{"compound": "CdBeSe2", "space_group": "P-4m2", "method": "r2SCAN meta-GGA", "electric field gradient Vzz at Se [×10²¹ V/m²]": -6.78, "Se-site field-gradient asymmetry parameter": 0.23}